Calculated properties

Q: What does r2SCAN give for BaZn<sub>3</sub>(CO<sub>3</sub>)<sub>4</sub> (R32, rhombohedral)?
A: The average electronic dielectric constant is 3.06.

Task: estimate the r2SCAN result for the complex formed by chlorine incorporated on the oxygen sublattice and silicon incorporated on the zirconium sublattice in baddeleyite (zirconia) (remark: Cl_O–Si_Zr(+5) can rearrange into a lower defect; Cl_O–Si_Zr(+5) may not be converged; the host may rearrange around Cl_O–Si_Zr(+5)).
Answer: metastable (+4/+5) level relative to the valence band maximum -0.56 eV

Task: estimate the r2SCAN result for Au<sub>2</sub>GaBi (Pmmn, orthorhombic).
Answer: main component V<sub>zz</sub> of the EFG tensor at Ga -2.50 ×10²¹ V/m², EFG asymmetry parameter η at the Ga site 0.80, magnitude of C<sub>Q</sub>(Ga) 10.3 MHz, Ga NQR frequency ν<sub>NQR</sub> (highest line) 5.70 MHz and main component V<sub>zz</sub> of the EFG tensor at Bi -13.2 ×10²¹ V/m²

Q: What does DD-RSH-CAM give for a vacant oxygen site in orthorhombic arsenic pentoxide (Wyckoff position 4a (0.1, 0.32, 0.54))?
A: The (+1/+2) level relative to the valence band maximum is 4.12 eV, the (+1/+2) level's depth below the conduction band minimum is 1.79 eV, the (0/+1) level relative to the valence band maximum is 4.48 eV, the (0/+1) level's depth below the conduction band minimum is 1.43 eV, the (−1/0) level relative to the valence band maximum is 4.79 eV and the (−1/0) level's depth below the conduction band minimum is 1.12 eV.